DFT results

| formula | symmetry | theory | result |
|---|---|---|---|
| SrMgCu2 | Pmmn | r²SCAN | hyperbolic spectral bandwidth Δ(ħω) 0.00 eV; mean ε2 over 800–2500 nm (interband only, no Drude term) 25 |
| Bi4CoS7 | C2/m | r²SCAN | electron effective mass along b 9.9 m_0; electron effective mass at 10° from the c axis 12 m_0; effective mass of conduction electrons along a direction inclined 10° to the reciprocal lattice vector a* 24 m_0 |
| Na5MnS4 | Pmmn | r²SCAN shifted to the HSE06 gap | long-wavelength refractive index 2.10; ε∞ 4.40; refractive index at 589 nm 2.24; long-wavelength birefringence 0.210; birefringence at 589 nm 0.351; E_onset (direct absorption, α = 1/μm) 1.20 eV |
| SrCa3Zn8 | P3m1 | r²SCAN | density of states at the Fermi level 0.43 per eV per atom |
| ZrFeNiAl | F-43m | r²SCAN | mean atoms-in-molecules (AIM) charge on Zr 1.41 e; mean atoms-in-molecules (AIM) charge on Fe -1.14 e; mean atoms-in-molecules (AIM) charge on Ni -1.35 e; mean atoms-in-molecules (AIM) charge on Al 1.08 e |
| Sr2PtSbO6 | C2/m | r²SCAN | vibrational free energy F_vib at T = 50 K 60 meV atom⁻¹; vibrational free energy F_vib at T = 100 K 58 meV atom⁻¹; vibrational free energy F_vib at T = 200 K 46 meV atom⁻¹; vibrational free energy F_vib at T = 298 K 27 meV atom⁻¹; vibrational free energy F_vib at T = 600 K -69 meV atom⁻¹; vibrational free energy F_vib at T = 1000 K -253 meV atom⁻¹ |
| K2Cu2TiTe4 | C222 | r²SCAN+rVV10 | mean atoms-in-molecules (AIM) charge on K 0.81 e; mean atoms-in-molecules (AIM) charge on Cu 0.15 e; mean atoms-in-molecules (AIM) charge on Ti 1.45 e; mean atoms-in-molecules (AIM) charge on Te -0.84 e |
| double perovskite Ba2CaWO6 | Fm-3m | r²SCAN | E_form -3.1 eV/atom |